Calculated properties

LiBiO2 (P4mm)
functional: PBE+D3(BJ)
static ε_r: 20.7

rhombohedral PbGeTe2 (R3m, rhombohedral)
functional: r²SCAN+rVV10
static ε_r: 291.4

MgIn2Se4 (R-3m)
functional: r²SCAN+rVV10
static ε_r: 10.3

rhombohedral HgBeS2 (R3m, rhombohedral)
functional: DFT-PBEsol
remark: doubtful
static ε_r: 14.1

Th2AsO5F (P-1)
functional: r²SCAN+D4
static ε_r: 12.7

HZO (P-4m2, tetragonal)
functional: DFT (r2SCAN)
static ε_r: 75.0
experimental value: Hf0.5Zr0.5O2 (alloy, mixed orthorhombic/tetragonal): static permittivity = 36 (298 K, 10 nm ALD film, oxygen-rich (10 s ozone dose), 1 kHz, zero bias, small-signal capacitance)

KF2 (C2/m)
functional: r²SCAN+rVV10
static ε_r: 7.4

trigonal K2SeO3 (P-3, trigonal)
functional: hybrid DFT (HSE06)
static ε_r: 6.8